Simulation summary

Q: What does r2SCAN meta-GGA give for SrPtN (No. 123)?
A: The resistivity × MFP, worst axis is 109 ×10⁻¹⁶ Ω m².

Q: What does r2SCAN meta-GGA give for FeRu3 (No. 59)?
A: The resistivity × MFP, worst axis is 15.8 ×10⁻¹⁶ Ω m².

Task: estimate the r2SCAN meta-GGA result for Eu3TaO6 (No. 148).
Answer: resistivity × MFP, worst axis 147 ×10⁻¹⁶ Ω m² and charge-current spin polarization P_j 100 %

Q: What does r2SCAN meta-GGA give for YNi2Cu10 (Fmmm)?
A: The resistivity × MFP, worst axis is 13.7 ×10⁻¹⁶ Ω m².

Q: What does r2SCAN meta-GGA give for WNi3Pt4 (No. 139)?
A: The resistivity × MFP, worst axis is 20.2 ×10⁻¹⁶ Ω m².

Task: estimate the r2SCAN meta-GGA result for PdSe (P42/m).
Answer: resistivity × MFP, worst axis 485 ×10⁻¹⁶ Ω m²

Q: What does r2SCAN meta-GGA give for CoCuGe (No. 129)?
A: The resistivity × MFP, worst axis is 30.3 ×10⁻¹⁶ Ω m².

Task: estimate the r2SCAN meta-GGA result for PtVS2 (No. 194).
Answer: resistivity × MFP, worst axis 79.5 ×10⁻¹⁶ Ω m²

Task: estimate the r2SCAN meta-GGA result for CrTi2Se4 (No. 12).
Answer: resistivity × MFP, worst axis 153 ×10⁻¹⁶ Ω m² and charge-current spin polarization P_j 91 %

Task: estimate the r2SCAN meta-GGA result for Y3PdPtAgIn3 (P-6).
Answer: resistivity × MFP, worst axis 32.3 ×10⁻¹⁶ Ω m²

Q: What does r2SCAN meta-GGA give for SrPdGa2Ge (No. 63)?
A: The resistivity × MFP, worst axis is 19.2 ×10⁻¹⁶ Ω m².

Q: What does r2SCAN meta-GGA give for Ta2Ru5As (No. 55)?
A: The resistivity × MFP, worst axis is 31.5 ×10⁻¹⁶ Ω m².

Task: estimate the r2SCAN meta-GGA result for Ca2CuAu3Ga4 (No. 115).
Answer: resistivity × MFP, worst axis 29.8 ×10⁻¹⁶ Ω m²

Q: What does r2SCAN meta-GGA give for TaCrSi4 (No. 12)?
A: The resistivity × MFP, worst axis is 29.3 ×10⁻¹⁶ Ω m².

Task: estimate the r2SCAN meta-GGA result for Ga3Bi (No. 194).
Answer: resistivity × MFP, worst axis 12.3 ×10⁻¹⁶ Ω m²

Q: What does r2SCAN meta-GGA give for MnSc3N4 (No. 65)?
A: The resistivity × MFP, worst axis is 967 ×10⁻¹⁶ Ω m².

Q: What does r2SCAN meta-GGA give for PaP2 (No. 129)?
A: The resistivity × MFP, worst axis is 63.2 ×10⁻¹⁶ Ω m².

Task: estimate the r2SCAN meta-GGA result for MoPd3Cu2 (P4/mmm).
Answer: resistivity × MFP, worst axis 10.9 ×10⁻¹⁶ Ω m²

Task: estimate the r2SCAN meta-GGA result for Ca3Zn4Ge4 (Immm).
Answer: resistivity × MFP, worst axis 117 ×10⁻¹⁶ Ω m²

Task: estimate the r2SCAN meta-GGA result for Ti8C3N2 (C2/m).
Answer: resistivity × MFP, worst axis 28.9 ×10⁻¹⁶ Ω m²

Task: estimate the r2SCAN meta-GGA result for Y2Cu2Bi (No. 127).
Answer: resistivity × MFP, worst axis 41.9 ×10⁻¹⁶ Ω m²

Task: estimate the r2SCAN meta-GGA result for SrCu2Zn2 (No. 15).
Answer: resistivity × MFP, worst axis 17.7 ×10⁻¹⁶ Ω m²

Task: estimate the r2SCAN meta-GGA result for Ag7Au2 (No. 162).
Answer: resistivity × MFP, worst axis 11.8 ×10⁻¹⁶ Ω m²

Task: estimate the r2SCAN+rVV10 result for NaSn2As2 (R-3m).
Answer: resistivity × MFP, worst axis 55.2 ×10⁻¹⁶ Ω m²